Computed values

| Crystal | Symmetry | Case | Theory | Result | experiment |
|---|---|---|---|---|---|
| MoAgBa2O6(20-1) | C2/m | top layer BaO2, then O and, on the other side, top layer Ag, then BaO2 | r²SCAN | mean surface energy 0.70 J/m²; mean tensile surface stress averaged over directions 0.4 N/m | - |
| MgCdSi2As4 | I-4 | (101) surface, ending in half a plane of Cd over As | r²SCAN | mean surface energy 0.91 J/m²; mean tensile surface stress averaged over directions 0.9 N/m | - |
| Cu2Pd3Co(001) | P4/mmm | top layer Pd, then Cu, Pd and Co and, on the other side, top layer Cu, then Pd and Co | r²SCAN | mean surface energy 1.83 J/m²; mean tensile surface stress averaged over directions 0.8 N/m | - |
| NbFe4Ru | F-43m | (111) surface, ending in Ru over Fe and, on the other side, ending in 3 Fe over Nb | r²SCAN | mean surface energy 2.62 J/m²; mean tensile surface stress averaged over directions 1.8 N/m | - |
| Pd2HfIn | Fm-3m | (111) surface, ending in In over Pd and, on the other side, ending in Pd over Hf | r²SCAN | mean surface energy 1.66 J/m²; mean tensile surface stress averaged over directions 1.3 N/m | - |
| Zr5S8(0001) | R-3m | top layer Zr, then 3 S and, on the other side, top layer 3 S, then S | r²SCAN | mean surface energy 0.56 J/m²; mean tensile surface stress averaged over directions -0.6 N/m | - |
| ScCu2O4(110) | I4_1/a | top layer O, then 2 Cu and, on the other side, top layer O, then Sc | r²SCAN | mean surface energy 1.47 J/m²; mean tensile surface stress averaged over directions 1.3 N/m | - |
| FeMn3Ta4(010) | Pmmm | top layer Ta2Mn2, then Ta2MnFe and, on the other side, top layer Ta2MnFe, then Ta2Mn2 | r²SCAN | mean surface energy 2.80 J/m²; mean tensile surface stress averaged over directions 2.3 N/m | - |
| CuMnSrGe2(101) | I-4m2 | top layer Mn, then Ge and, on the other side, top layer Sr, then Cu | r²SCAN | mean surface energy 1.11 J/m²; mean tensile surface stress averaged over directions 0.6 N/m | - |
| Ga3RhSc3Ge2(0001) | P-62m | top layer Sc3Rh, then Ga3Ge2 and, on the other side, top layer Ga3Ge2, then Sc3Rh | r²SCAN | mean surface energy 1.96 J/m²; mean tensile surface stress averaged over directions 1.6 N/m | - |
| RuMn2Si(111) | F-43m | top layer a half-occupied layer of Mn, then Si and, on the other side, top layer a half-occupied layer of Mn, then Mn and Ru | r²SCAN | mean surface energy 1.82 J/m²; mean tensile surface stress averaged over directions 1.9 N/m | - |
| NiW2P3(100) | C2/m | top layer a half-occupied layer of P, then 2 Ni and, on the other side, top layer a half-occupied layer of P, then P and W2P | r²SCAN | mean surface energy 1.52 J/m²; mean tensile surface stress averaged over directions 2.3 N/m | - |
| Ga2Zn3CdAg2S8(010) | P1 | top layer Zn2S, then S and, on the other side, top layer CdZnS2, then GaS | r²SCAN | mean surface energy 0.42 J/m²; filled surface states above valence top 0.29 eV; mean tensile surface stress averaged over directions 0.2 N/m | - |
| AuAgCl4(001) | C2/c | top layer a half-occupied layer of Ag, then Cl | r2SCAN+rVV10 | mean surface energy 0.25 J/m²; mean tensile surface stress averaged over directions -0.1 N/m | - |
| Ti2ZnB2 | Cmmm | (010) surface, ending in Ti over B and, on the other side, ending in Zn over Ti | r²SCAN | mean surface energy 2.02 J/m²; mean tensile surface stress averaged over directions 2.4 N/m | - |
| Al8Fe4Gd(101) | I4/mmm | top layer Al, then Al and Fe2Al2 and, on the other side, top layer GdFe2Al2, then Al | r²SCAN | mean surface energy 1.84 J/m²; mean tensile surface stress averaged over directions 0.6 N/m | - |
| AuCu4Dy(100) | F-43m | top layer Dy, then 2 Cu and, on the other side, top layer 2 Cu, then Au | r²SCAN | mean surface energy 1.65 J/m²; mean tensile surface stress averaged over directions 1.7 N/m | - |
| Ca2Al3Si4 | Cmc21 | (101) surface, ending in Ca over Si and, on the other side, ending in Ca over Al2Si2 | r²SCAN | mean surface energy 0.71 J/m²; mean tensile surface stress averaged over directions 1.2 N/m | - |
| CaBa4B3N6(211) | Im-3m | top layer N (out of 3 N), then Ba2CaB and, on the other side, top layer 2 N (out of 3 N), then Ba2B2 | r²SCAN | mean surface energy 0.51 J/m²; mean tensile surface stress averaged over directions -0.1 N/m | - |
| Cd4TeSeS2 | I-42m | (110) surface, ending in Cd2TeSe over Cd and, on the other side, ending in Cd over 2 S | r2SCAN+rVV10 | mean surface energy 0.46 J/m²; filled surface states above valence top 0.12 eV; mean tensile surface stress averaged over directions 0.2 N/m | - |
| Ni(0001) | P6_3/mmc | top layer Ni, then Ni | r²SCAN | mean surface energy 2.08 J/m²; mean tensile surface stress averaged over directions 2.1 N/m | Ni (fcc, Fm-3m): mean surface energy 2.27 J/m² (best value, extrapolated to 0 K) |
| TaY3O7(001) | Cmcm | top layer Y2O3, then 2 O and, on the other side, top layer 2 O, then YTa | r²SCAN | mean surface energy 1.43 J/m²; filled surface states above valence top 0.63 eV; empty surface states below conduction bottom 0.31 eV; mean tensile surface stress averaged over directions 0.7 N/m | - |
| Zr3MgN(100) | Pm-3m | top layer Zr2N, then MgZr and, on the other side, top layer MgZr, then Zr2N | r²SCAN | mean surface energy 1.63 J/m²; mean tensile surface stress averaged over directions 2.1 N/m | - |
| Sc2Zn5In | Amm2 | (011) surface, ending in Zn over Zn and Zn and, on the other side, ending in Zn over In | r²SCAN | mean surface energy 0.99 J/m²; mean tensile surface stress averaged over directions 1.4 N/m | - |
| Ga2V5C3(10-11) | R-3m | top layer V, then C, Ga, V and V and, on the other side, top layer Ga, then V, V, C, C and V | r²SCAN | mean surface energy 2.32 J/m²; mean tensile surface stress averaged over directions 2.3 N/m | - |
| A15 Nb3Si | Pm-3n | (110) surface, ending in half a plane of Si over Nb | r²SCAN | mean surface energy 2.26 J/m²; mean tensile surface stress averaged over directions 2.1 N/m | - |
| Pt11Zr9(100) | I4/m | top layer ZrPt (out of ZrPt3), then Zr and, on the other side, top layer 2 Pt (out of ZrPt3), then Zr | r²SCAN | mean surface energy 1.87 J/m²; mean tensile surface stress averaged over directions 1.5 N/m | - |
| rhabdophane-type NdPO4(21-30) | - | top layer O (out of NdPO6), then O, NdP (out of Nd2P2O2), O, 3 O (out of NdPO6), O, O, Nd2P2O (out of Nd2P2O2) and O and, on the other side, top layer O (out of Nd2P2O2), then NdPO3 (out of NdPO6), O, NdPO2 (out of Nd2P2O2), O, NdPO5 (out of NdPO6) and O | r²SCAN | mean surface energy 0.70 J/m²; filled surface states above valence top 0.54 eV; mean tensile surface stress averaged over directions 1.4 N/m | - |
| Y4AsTe2Se(10-1) | P2/m | top layer Y, then TeSe and, on the other side, top layer Y, then AsTe | r2SCAN+rVV10 | mean surface energy 0.72 J/m²; mean tensile surface stress averaged over directions 1.5 N/m | - |
| IrCa4O6(10-11) | R-3c | top layer Ca, then 2 O and, on the other side, top layer O, then 2 Ca | r²SCAN | mean surface energy 1.27 J/m²; mean tensile surface stress averaged over directions 0.4 N/m | - |
| Mg3Sc9O2(10-11) | P-3m1 | top layer Sc6O2, then Sc3Mg3 and, on the other side, top layer Sc3Mg3, then Sc6O2 | r²SCAN | mean surface energy 1.17 J/m²; mean tensile surface stress averaged over directions 0.9 N/m | - |
| Sr2CaMg | P4mm | (101) surface, ending in Ca over Sr and, on the other side, ending in Mg over Sr | r²SCAN | mean surface energy 0.51 J/m²; mean tensile surface stress averaged over directions 0.1 N/m | - |